* orthorhombic In2YbSe4 (space group Cccm, no. 66), T = 300 K: r2SCAN+rVV10 median mean free path of heat-carrying phonons 14 nm, median phonon group velocity (heat-carrying modes) 1.6 km s⁻¹, κ-weighted median phonon relaxation time 8.0 ps